First-principles data

rhombohedral nickel trifluoride (R-3c)
functional: optPBE-vdW
unit cell volume (hexagonal axes): 262.3 Å³
number of formula units Z: 6

MgTe (F-43m)
functional: DFT (PBEsol)
volume of the conventional unit cell: 267.2 Å³
number of atoms in the cell: 8
volume per atom: 33.41 Å³

Ti2V4MoWGe4 (Cm)
functional: r2SCAN meta-GGA
volume of the unit cell: 358.5 Å³
number of formula units Z: 2
volume per atom: 14.94 Å³

VSiC2 (P3m1)
functional: DFT (PBEsol)
unit-cell volume (Z = 2): 86.24 Å³

PdSb2 (Pa-3)
functional: DFT (PBEsol)
cell volume: 269.8 Å³
number of formula units Z: 4
volume per atom: 22.48 Å³

KBi2 (Fd-3m)
functional: r2SCAN+rVV10
volume of the unit cell (Z = 8): 846.0 Å³

RbGeBr3 (rubidium germanium bromide) (Pc)
functional: r2SCAN+rVV10
volume of the unit cell: 678.8 Å³
number of formula units Z: 4

BaAl4 (I4/mmm)
functional: DFT (PBE)
cell volume V (Z = 2): 236.5 Å³

MnFePd3Ni3 (Amm2)
functional: RPBE
volume of the unit cell (Z = 2): 216.7 Å³

NaBiS2 (sodium bismuth sulfide) (R-3m)
functional: DFT-LDA
unit cell volume (hexagonal axes, Z = 3): 275.7 Å³

MgCrO4 (magnesium chromate) (Cmcm)
functional: r2SCAN+rVV10
unit cell volume (Z = 4): 284.2 Å³
volume per atom: 11.84 Å³

Ba3In2O6 (I4/mmm)
functional: r2SCANh
unit-cell volume (Z = 2): 379.7 Å³

ZrV3N4 (I4/mmm)
functional: r2SCAN meta-GGA
volume of the conventional unit cell: 153.6 Å³
number of formula units Z: 2

Fe3Cr7O16 (P1)
functional: r2SCAN+U
cell volume V: 257.9 Å³
number of formula units Z: 1

CoSe (P63/mmc)
functional: r2SCAN meta-GGA
unit cell volume: 57.57 Å³
number of atoms in the cell: 4

tetragonal germanium dioxide
functional: DFT (PBE)
unit cell volume: 59.32 Å³
number of atoms in the cell: 6

Pr2Fe3CoGe4 (P-4m2)
functional: r2SCAN meta-GGA
unit-cell volume (10 atoms): 176.8 Å³
volume per atom: 17.68 Å³

willemite-II silicon nitride
functional: DFT (PBEsol)
volume of the conventional unit cell: 268.5 Å³
number of formula units Z: 4

MgPb2SnSe2S2 (P2/m)
functional: SCAN
unit cell volume (Z = 1): 200.9 Å³

Sb2Se3 (antimony selenide) (Pnma)
functional: PBE+D3(BJ)
volume of the unit cell: 526.9 Å³
number of atoms in the cell: 20

ScMnGe (P4/nmm)
functional: r2SCAN meta-GGA
remark: doubtful
volume of the conventional unit cell: 107.1 Å³
number of atoms in the cell: 6
volume per atom: 17.86 Å³

Sr5Ta4O15 (P-3m1)
functional: r2SCANh
cell volume (24 atoms): 318.5 Å³
volume per atom: 13.27 Å³

SbNO (Cc)
functional: DFT (PBEsol)
unit cell volume: 242.0 Å³
number of atoms in the cell: 12

Li2HfMoO6 (R3)
functional: DFT (PBE)
cell volume (hexagonal axes, 30 atoms): 328.1 Å³
volume per atom: 10.94 Å³

Mg3Hg5S6Se2 (P3m1)
functional: r2SCAN meta-GGA
unit cell volume: 410.3 Å³
number of formula units Z: 1

LiOsF6 (R-3)
functional: r2SCAN meta-GGA
unit-cell volume (hexagonal axes): 300.2 Å³
number of atoms in the cell: 24
volume per atom: 12.51 Å³

BiGaO3 (R3c)
functional: r2SCAN meta-GGA
unit cell volume (hexagonal axes, 30 atoms): 363.7 Å³

KNaSn2Bi2 (P4mm)
functional: PET-MAD-S 1.6 (machine-learned potential)
volume of the unit cell: 224.9 Å³
number of formula units Z: 1

CdSc2Ni (P4/mmm)
functional: BEEF-vdW
unit-cell volume: 77.15 Å³
number of atoms in the cell: 4

ScSnN (P-6m2)
functional: DFT-LDA
volume of the conventional unit cell: 98.72 Å³
number of formula units Z: 2

V7Ag (Im-3m)
functional: PET-OMAD-S (machine-learned potential)
cell volume: 214.2 Å³
number of atoms in the cell: 16

ZrCl2 (zirconium dichloride) (Fm-3m)
functional: DFT (PBEsol)
cell volume V: 240.7 Å³
number of atoms in the cell: 12